Crystal & Space group & Case & Method & Result \\
\hline
Ca2ZrMnO6 & Fm-3m, cubic & cell parameters taken from Sr2ZrMnO6 & HSE06 & total magnetic moment per atom 0.30 μ_B/atom \\
sodium tetrachloromercurate & Cmmm, orthorhombic & - & r²SCAN+rVV10 shifted to the HSE06 gap & refractive index extrapolated to infinite wavelength 1.77; optical permittivity ε_opt 3.13; index of refraction at 589 nm 1.81; long-wavelength refractive-index anisotropy 0.026; birefringence at a wavelength of 589 nm 0.029; reciprocal dispersive power 28 \\
Ga2PAs & P3m1, trigonal & +1.12% [11-20]/[1-100] shear strain & PBEsol & lowest Γ-point phonon frequency excluding acoustic modes (imaginary reported as negative) 40.27 1/cm \\
ZrGa & I41/amd & - & r2SCAN & main component Vzz of the EFG tensor at Zr -1.95 ×10²¹ V/m²; EFG asymmetry parameter η at the Zr site 0.22; Zr quadrupolar coupling magnitude 8.29 MHz; highest Zr NQR frequency 2.46 MHz; main component Vzz of the EFG tensor at Ga 2.60 ×10²¹ V/m²; EFG asymmetry parameter η at the Ga site 0.89 \\
Y3HfAl8 & P3m1, trigonal & - & r2SCAN & total DOS at the Fermi energy calculated with SOC 0.43 per eV per atom; cohesive energy with SOC 4.44 eV atom⁻¹ \\
Sc3CoAl & C2/m & - & r2SCAN & occupation n_3d per Sc atom 1.9; normalized first moment of the occupied Sc 3d projected density of states about EF -1.35 eV; occupation n_3d per Co atom 8.0; normalized first moment of the occupied Co 3d projected density of states about EF -1.62 eV; occupation n_3p per Al atom 2.6; normalized first moment of the occupied Al 3p projected density of states about EF -2.41 eV \\
ScNb2Ga2 & P4/mbm, tetragonal & - & r2SCAN & σ_abs/V for a small spherical nanoparticle in water at λ = 400–700 nm 14 μm²/μm³; σ_abs/V for a small spherical nanoparticle in water at λ = 700–1350 nm 6.0 μm²/μm³ \\
Ca2Zn4AlSi3 & P-4m2, tetragonal & - & r2SCAN & bulk elastic modulus 75 GPa \\
MgAg4Au & C2/m, monoclinic & - & r2SCAN & total DOS at the Fermi energy calculated with SOC 0.27 per eV per atom \\
MgCd2Zn5Te8 & P3m1 & - & r2SCAN & lowest Γ-point phonon frequency excluding acoustic modes (imaginary reported as negative) 16.57 1/cm; orientation-averaged phonon thermal conductivity at 300 K 5.033 W m⁻¹ K⁻¹; κL perpendicular to c at 300 K 5.760 W m⁻¹ K⁻¹; c-axis component of the lattice thermal conductivity tensor at 300 K 3.578 W m⁻¹ K⁻¹; κl,avg (300 K, no isotope scattering) 5.184 W m⁻¹ K⁻¹ \\
Y3In3TiS8 & R-3m, rhombohedral & 300 K & r²SCAN+rVV10 & κph ∥ a 0.93 W m⁻¹ K⁻¹; lattice thermal conductivity along the b axis 0.93 W m⁻¹ K⁻¹; κL along c 0.37 W m⁻¹ K⁻¹ \\
Re4Si7 & Cm, monoclinic & - & HSE06 + spin-orbit coupling & undoped thermopower S at 300 K with relaxation time inversely proportional to the DOS 270 μV/K; undoped thermopower S at 600 K with relaxation time inversely proportional to the DOS 105 μV/K; undoped thermopower S at 900 K with relaxation time inversely proportional to the DOS 68 μV/K \\